Computed values

Crystal & Space group & Case & Method & Remark & Formation enthalpy [eV] \\
\hline
PPt5Tl & P4/mmm & neutral Tl on the P site (Tl_P), 28 atoms per supercell, pure elements as reference & DFT-HSE06 & doubtful: it includes the strain energy of another functional's geometry & 3.3 \\